Calculated properties

Task: estimate the r2SCAN+rVV10 result for LaMg3As3 in P6_3/mmc.
Answer: electron density of states mass 1.4 m_e, effective density of conduction states at 300 K 4e+19 per cm³, distance to the next conduction band 0.00 eV, hole mass 1.3 m_e, hole density of states mass 2.1 m_e and effective density of valence states at 300 K 7.4e+19 per cm³

Q: What does r2SCAN meta-GGA give for LaAgCdF6 in P4_2nm?
A: The electron density of states mass is 0.58 m_e, the effective density of conduction states at 300 K is 1.1e+19 per cm³, the distance to the next conduction band is 1.05 eV, the hole mass is 8.2 m_e, the hole density of states mass is 25 m_e and the effective density of valence states at 300 K is 3.1e+21 per cm³.

Q: What does r2SCAN meta-GGA give for α-magnesium hydride in P4_2/mnm?
A: The electron density of states mass is 1.3 m_e, the effective density of conduction states at 300 K is 3.7e+19 per cm³, the distance to the next conduction band is 0.15 eV, the hole mass is 1.4 m_e, the hole density of states mass is 8.8 m_e and the effective density of valence states at 300 K is 6.5e+20 per cm³.

Task: estimate the r2SCAN+rVV10 result for Tl4GeS4 in Cc.
Answer: electron density of states mass 1.2 m_e, effective density of conduction states at 300 K 3.5e+19 per cm³, distance to the next conduction band 0.04 eV, hole mass 2.3 m_e, hole density of states mass 5.1 m_e and effective density of valence states at 300 K 2.9e+20 per cm³